- Ta2N (P-31m), (0001) surface, ending in N over 3 Ta: r2SCAN work function φ 5.11 eV
- V4W5Mo (C2/m): r2SCAN formation energy from the elements -0.09 eV/atom
- Ca[B(OH)<sub>4</sub>]<sub>2</sub>·2H<sub>2</sub>O (P2/c): r2SCAN+rVV10 shifted to the HSE06 gap threshold energy for direct absorption of 1 per micrometer 7.85 eV, calculated absorption edge offset above E<sub>g</sub> 0.33 eV, threshold energy for direct absorption of 10 per micrometer 8.66 eV, optical absorption coefficient for vertical transitions at a wavelength of 589 nm 0.00 per μm, photovoltaic efficiency limit of a 0.5 μm film from direct optical transitions 0.0 %
- Au<sub>2</sub>AgZn (P4/mmm): PBEsol D(E) averaged from about 0.4 eV below to about 0.4 eV above E<sub>F</sub> 0.259 states/eV per atom
- zinc-blende gallium bismide: r2SCAN+rVV10 rigidity modulus 24.5 GPa, elastic modulus 62.2 GPa, ν 0.27, density 7.34 g/cm³, hydrostatic bulk modulus 45.0 GPa, universal anisotropy index (5G_V/G<sub>R</sub> + K<sub>V</sub>/K<sub>R</sub> − 6) 0.53
- (0001) Y<sub>3</sub>As<sub>2</sub>P surface (P-3m1), a half layer of Y termination above As, Y and P: r2SCAN specific surface energy 1.88 J/m2
- Y<sub>6</sub>InSi<sub>2</sub> (Immm): r2SCAN rigidity modulus 39 GPa, elastic modulus 97 GPa
- Cs3ClF6 (Immm): r2SCAN formation energy from the elements -2.06 eV/atom
- MgSn4Te5 (R-3m): r2SCAN+rVV10 electronic density of states at the Fermi level N(E<sub>F</sub>) 0.002 per eV per atom
- Ca6Zn5Ga (Cmmm): r2SCAN elastic constant C<sub>11</sub> 78.3 GPa, elastic constant C<sub>12</sub> 7.5 GPa, elastic constant C<sub>13</sub> 26.5 GPa, elastic constant C<sub>22</sub> 77.3 GPa, elastic constant C<sub>23</sub> 27.4 GPa, elastic constant C<sub>33</sub> 59.6 GPa
- Hf3N (P6322): PBEsol + SOC maximum phonon energy 68 meV
- IrPTe (Pbca), point defect V<sub>P</sub>: r2SCAN with HSE06 band edges (remark: further charges may be stable) 0–0 transition energy for hole capture starting from charge state 0 0.96 eV, reorganization energy for hole capture by the q = 0 defect 0.06 eV, luminescence band maximum for radiative capture of a hole by the defect with charge 0 0.90 eV, emission linewidth at 300 K for hole capture by the 0 charge state 0.13 eV
- In<sub>4</sub>GaBi<sub>2</sub> (Cmmm): r2SCAN+rVV10 shortest In–In distance 3.12 angstrom, closest In–Ga contact distance 3.22 angstrom, closest Ga–Bi contact distance 3.27 angstrom
- NaNi<sub>2</sub>(SeO<sub>4</sub>)<sub>2</sub>(OH)·H<sub>2</sub>O (Cm): r2SCAN+U energy above the ground-state hull 0.0 meV atom⁻¹, density 4.05 g/cm³
- MgZrRuRh (P-42m): PBEsol formation energy from the elements -0.52 eV/atom
- Fr2LiMoI6 (Fm-3m): r2SCAN+U+rVV10 highest-frequency Mo NQR line 0.0027 MHz, electric field gradient (EFG) V<sub>zz</sub> at iodine nuclei 41.5 ×10²¹ V/m², asymmetry parameter of the electric field gradient at I 0.00, magnitude of the I quadrupole coupling constant 690 MHz, highest-frequency I NQR line 207 MHz
- Ti<sub>2</sub>MoFe (Fm-3m): r2SCAN mean atomic volume 14.6 Å^3/atom
- C<sub>8</sub>H<sub>26</sub>Br<sub>6</sub>O<sub>4</sub>S<sub>4</sub>Te (P-1): r2SCAN+rVV10 energy above the ground-state hull 95 meV atom⁻¹, E<sub>coh</sub> 3.57 eV/atom, density 2.45 g/cm³, E<sub>form</sub> (SOC) -0.356 eV/atom
- Mg2Cd2Te3Se (C2): r2SCAN+rVV10 elastic constant C<sub>44</sub> 19.8 GPa, elastic constant C<sub>55</sub> 12.3 GPa, elastic constant C<sub>66</sub> 20.0 GPa, elastic constant C<sub>15</sub> -5.8 GPa, elastic constant C<sub>25</sub> -0.1 GPa, elastic constant C<sub>35</sub> 5.6 GPa
- ScTaRu<sub>2</sub> (Pmma): r2SCAN calculated E<sub>gap</sub> with SO coupling 0.00 eV
- Ca<sub>2</sub>(CN<sub>2</sub>)I<sub>2</sub> (C2/m): derived from diffusion Monte Carlo on cohesion (with LDA's fixed nodes) and from the RPA on formation and cohesion (on r2SCAN's orbitals) RPA underestimate of E<sub>coh</sub> 0.26 eV/atom
- Tl<sub>3</sub>SmY<sub>2</sub>Se<sub>6</sub> (C2/m): r2SCAN+rVV10 electron effective mass m<sub>e</sub>* along the a direction 0.52 m_e, effective mass of electrons along the crystallographic b axis 0.55 m_e, effective electron mass along c* 6.3 m_e
- Pt<sub>12</sub>AgSn<sub>3</sub> (P4/mmm): r2SCAN 5d-projected local density of states at the Fermi level per eV per platinum atom 0.75, 4d-projected local density of states at the Fermi level per eV per silver atom 0.18, 5s-projected local density of states at the Fermi level per eV per tin atom 0.076, 5p-projected local density of states at the Fermi level per eV per tin atom 0.11
- Zr<sub>6</sub>NbRh<sub>2</sub> (C2/m): r2SCAN elastic constant C<sub>11</sub> 165 GPa, elastic constant C<sub>12</sub> 82.9 GPa, elastic constant C<sub>13</sub> 91.5 GPa, elastic constant C<sub>22</sub> 171 GPa, elastic constant C<sub>23</sub> 108 GPa, elastic constant C<sub>33</sub> 171 GPa